Simulation summary

Crystal & Space group & Theory & Conventional cell volume [Å³] & Number of formula units Z \\
\hline
Al4NAs3 & Amm2 & SevenNet-0 (machine-learned potential) & 310.7 & 2 \\